Zr4AlC2Sb [No. 187] was studied in PBEsol, where its conventional cell volume equals 137.8 Å³ and its number of atoms in the cell equals 8.
Within r2SCAN, SrCd2Pt [Cmcm] is found to have a conventional cell volume (16 atoms) of 383.9 Å³.
Li5DyS4 [R3m] was studied in r2SCAN, where its conventional cell volume (hexagonal axes, Z = 3) equals 546.9 Å³.
Within r2SCAN, Cs10LaIr9O30 [R-3m] is found to have a conventional cell volume (hexagonal axes) of 2672 Å³ and a number of atoms in the cell of 150.
Within r2SCAN+rVV10, PdGaTe4 [No. 10] is found to have a conventional cell volume of 152.2 Å³ and a number of atoms in the cell of 6.
cubic antimony sesquioxide was studied in RPBE (remark: it relaxed far from the starting structure), where its conventional cell volume equals 2280 Å³, its number of atoms in the cell equals 80 and its volume per atom equals 28.50 Å³.
lead metaantimonate [No. 162] was studied in MACE-MPA-0 (machine-learned potential), where its conventional cell volume (Z = 1) equals 137.6 Å³.
Pd(BF4)F [No. 85] was studied in r2SCAN+rVV10, where its conventional cell volume equals 170.0 Å³ and its number of formula units Z equals 2.
CdZn3Se2Te2 [No. 6] was studied in Stillinger-Weber (force field), where its conventional cell volume equals 214.1 Å³ and its number of formula units Z equals 1.
TiGaSi [Cmcm] was studied in r2SCAN+SOC, where its conventional cell volume equals 179.3 Å³ and its number of atoms in the cell equals 12.
La5CoAu2N [No. 36] was studied in r2SCAN, where its conventional cell volume equals 982.4 Å³ and its number of atoms in the cell equals 36.
rock-salt LaS [Fm-3m] was studied in PBEsol, where its conventional cell volume equals 196.0 Å³, its number of atoms in the cell equals 8 and its volume per atom equals 24.51 Å³.